Computed values

SiO2/Si(001) rough interface with As substituted for Si, 1.69×10¹⁴ atoms/cm²; r²SCAN (remark: another sort of site lies lower; a nearly equal site gives another shift; includes band bending; an idealized interface; this method failed its lab check); potential step from the dopant (rise of SiO2's bands against Si's) -0.42 eV